Calculated properties

zinc oxide (R3m) was studied in DFT (r2SCAN), where its Raman shift Δν̃ of the most intense peak equals 82 1/cm, its area fraction of the most intense Raman line in per cent equals 62, its Raman efficiency of the strongest peak equals 36 ×10⁻⁹ per cm per sr, its total Raman scattering efficiency S equals 58 ×10⁻⁹ per cm per sr and its isotropic average of the electronic dielectric tensor equals 4.42. When ZnO (P63mc) is measured, the electronic permittivity is 3.7.